CaNi2Cu3 (space group P6/mmm); r2SCAN; wavelength of the reflectance dip: 540 nm; reflectance at the dip minimum: 49 %
ordered Ge0.5Si0.5C (space group P-6m2), -1% [11-20] uniaxial strain; LMBJ; computed band gap: 2.23 eV
NaBa3BiO6 (space group R-3c), electron carriers; HSE06 + spin-orbit coupling; Seebeck coefficient S at T = 300 K and doping concentration 1e+18 cm⁻³: -416 μV K⁻¹; Seebeck coefficient S at T = 300 K and doping concentration 1e+19 cm⁻³: -225 μV K⁻¹; Seebeck coefficient S at T = 300 K and doping concentration 1e+20 cm⁻³: -76 μV K⁻¹; Seebeck coefficient S at T = 300 K and doping concentration 1e+21 cm⁻³: -16 μV K⁻¹
Ba2Cu2SbAs (space group P-6m2); r²SCAN+rVV10; volume-specific absorption cross-section σ_abs/V of a small sphere in H₂O (400–700 nm): 14 μm²/μm³; volume-specific absorption cross-section σ_abs/V of a small sphere in H₂O (700–1350 nm): 1.4 μm²/μm³
film of BaMoO4(001) [I41/a] on Bi2TeO6(010) [Cmce]; r²SCAN+rVV10; ideal work of separation (W_sep): 0.921 J m-2; shortest interfacial contact distance: 2.41 Å; interfacial dipole shift: -1.25 eV
CsKGe2Sb2 (space group P3m1); r2SCAN; effective mass of electrons: 0.12 m_0
Hf6Rh5Pd (space group Immm); r2SCAN; spectral width of the hyperbolic regime: 0.00 eV; average interband ε₂ between 800 and 2500 nm: 40
Pd12Cu5Au (space group C2/m); r2SCAN; average volume per atom: 14.2 Å^3/atom
Zn3ScAlO6 (space group R3m), at a temperature of 300 K; r2SCAN; size of cubic forces relative to harmonic forces in per cent for classical thermal motion: 18; four-phonon share of heat-carrying phonon scattering in per cent: 7; wave-like tunneling share of κ_L in percent: 1
GdY15O24 (001) (space group C2), YO3 termination above 2 Y and, on the other side, YO2 termination above O, 2 Y, O, YO2, YO3 and GdY; r2SCAN; avg. surface energy γ_s: 1.34 J m-2; energy of filled surface states above the top of the valence band: 0.30 eV; unoccupied surface-state depth (E_c − E_ss): 0.70 eV; half the trace of the mean surface stress tensor (tensile positive): 0.3 N/m
crystalline Nb3Zr/amorphous HfO2, with 7 interfacial O atoms per nm²; r²SCAN with HSE06 band edges (remark: a learned potential made the glass; doubtful); p-SBH: 4.507 eV
MgGaF5 (space group C2221), V_F center, 8c site (0.2, 0.1, 1.0), most favorable growth conditions for this defect; r²SCAN with HSE06 band edges (remark: further charges may be stable); defect formation energy E^f for a mid-gap Fermi level: -0.03 eV
Ti2CoCu (space group Fm-3m); PBEsol; second-order elastic constant C44: 45.66 GPa; Poisson's ratio from the Hill-averaged bulk and shear moduli: 0.404; polycrystalline longitudinal elastic wave velocity v_l: 5.662 km s⁻¹; S-wave velocity of the polycrystalline material: 2.274 km s⁻¹; Debye temperature derived from elastic moduli: 323.9 K
SnMo2S4Te2 (space group Cm); r²SCAN+rVV10; mean distance between the Mo site and its first-shell neighbors: 2.575 Å
Na4Sr2SiP4 (space group Cc); r²SCAN shifted to the HSE06 gap; long-wavelength index of refraction: 2.54; electronic part of the relative permittivity (ε_el): 6.43; refractive index at 589 nm: 2.89; static electronic birefringence: 0.045; Δn at 589 nm: 0.097; E_onset (direct absorption, α = 1/μm): 1.85 eV
Li13Ag3 (space group Amm2); isotropic Eliashberg theory in r²SCAN; isotropic Eliashberg T_c (r2SCAN, SOC-corrected where applicable): 0.3 K
TiIr3Zn2 (space group Cmmm); r2SCAN; average interband ε₂ between 800 and 2500 nm: 20
ordered In0.5Ga0.5Se, isolated sheet, parallel-stacked bilayer, Se on top of Se; SCAN (remark: doubtful); CBM depth below vacuum: 4.15 eV
LiGdGe30Te24Se8 (space group P1); r²SCAN+rVV10; shear modulus: 26 GPa; elastic modulus: 63 GPa
HfCu2Au2 (space group R-3m); r2SCAN; Hf 5d PDOS per atom integrated over occupied states: 3.2; centre of gravity of the occupied Hf 5d states with respect to the Fermi energy: -3.04 eV; Cu 3d PDOS per atom integrated over occupied states: 9.7; centre of gravity of the occupied Cu 3d states with respect to the Fermi energy: -3.15 eV; Au 5d PDOS per atom integrated over occupied states: 9.6; centre of gravity of the occupied Au 5d states with respect to the Fermi energy: -5.30 eV
Sr3Br5Cl (space group P2/m); r²SCAN+rVV10; energy spacing of the two uppermost valence bands: 0.10 eV
ordered Ag2Te0.75Se0.25 (space group P1); r²SCAN + spin-orbit coupling (remark: The undoped crystal's own electrons and holes change the coefficient by 10 μV/K or more up to 10¹⁹ per cm³ at 600 K and up to 10²⁰ at 900 K, and the second set's often at heavier doping and lower temperature too. Those values, of which some even have their sign reversed, hang on the gap, and on giving electrons and holes the same relaxation time. r2SCAN usually makes a gap too narrow. HSE06 gives these bands a gap of 0.56 eV); intrinsic S at 300 K: -267 μV K⁻¹; intrinsic S at 600 K: -148 μV K⁻¹; intrinsic S at 900 K: -114 μV K⁻¹
YNi2Sn (space group P63/mmc); r2SCAN; formation energy: -0.51 eV per atom
Nb5Ga13 (space group Cmmm); r2SCAN; electronic DOS at the Fermi energy: 0.29 per eV per atom
Ca3Dy2UN6 (space group C2/m); r²SCAN shifted to the HSE06 gap; refractive index at 589 nm normal to the ab plane: 2.61; refractive index n_a at 589 nm: 2.77; RI at 589 nm (along b): 2.77
Nb12WO33 (space group C2); r2SCAN; bulk/shear modulus ratio: 2.49; speed of sound (longitudinal): 7.41 km s⁻¹; transverse wave speed c_T: 3.79 km s⁻¹; Debye velocity: 4.25 km s⁻¹; Debye temperature: 526 K; minimum lattice contribution to the thermal conductivity: 1.4 W/m·K
Ga2AlInSe2S2 (space group P3m1), superlattice period 2 + 2; SevenNet-0+D3(BJ) (machine-learned potential); average volume per atom: 24.1 Å^3/atom
pyrite-type RuO2; LAK; orientation-averaged shear modulus G: 141 GPa; Young's modulus of a randomly oriented polycrystal: 358 GPa; isotropic Poisson's ratio: 0.269; second-order elastic constant C11: 410 GPa; second-order elastic constant C12: 182 GPa; second-order elastic constant C13: 182 GPa
Na2SbB3O8 (space group P21/c); r2SCAN; bulk/shear modulus ratio: 1.40; speed of sound (longitudinal): 5.25 km s⁻¹; transverse wave speed c_T: 3.18 km s⁻¹; Debye velocity: 3.51 km s⁻¹; Debye temperature: 469 K; minimum lattice contribution to the thermal conductivity: 1.3 W/m·K
film of YCo5(11-21) [P6/mmm] on IrO2(110) [P42/mnm]; r²SCAN+rVV10; ideal work of separation (W_sep): 3.90 J m-2; shortest interfacial contact distance: 1.84 Å; work function difference (YCo5 minus IrO2): -2.00 eV
Ba2Ge5Si3O18 (space group P-6); r2SCAN; average volume per atom: 13.5 Å^3/atom
Cu2ZnIn2S5 (space group Cm), electron carriers; r²SCAN + spin-orbit coupling (remark: The undoped crystal's own electrons and holes change the coefficient by 10 μV/K or more up to 10¹⁸ per cm³ at 600 K and up to 10¹⁹ at 900 K, and the second set's often at heavier doping and lower temperature too. Those values hang on the gap, and on giving electrons and holes the same relaxation time. r2SCAN usually makes a gap too narrow. HSE06 gives these bands a gap of 1.17 eV); (PF/τ)_max (300 K): 1.3 ×10¹⁰ W/(m K² s); (PF/τ)_max (600 K): 3.5 ×10¹⁰ W/(m K² s); (PF/τ)_max (900 K): 6.4 ×10¹⁰ W/(m K² s)